Simulation summary

compound	symmetry	system	method	result
BaAu2SnS4	I222	at a temperature of 600 K	r2SCAN+rVV10	κL ∥ a (within one 100 nm grain) 0.77 W/m·K; lattice thermal conductivity along the b axis within a single 100 nm grain 0.32 W/m·K; κL along c in a single 100 nm grain 0.52 W/m·K
CsEuI2Cl	P4/mbm	-	r2SCAN+rVV10	Vzz(Cs) 1.98 ×10²¹ V/m²; Cs-site field-gradient asymmetry parameter 0.46; Cs quadrupolar coupling constant CQ (absolute value) 0.164 MHz; position of the highest-frequency peak in the cesium NQR spectrum 0.034 MHz; Vzz(Eu) -13.2 ×10²¹ V/m²; Eu-site field-gradient asymmetry parameter 0.00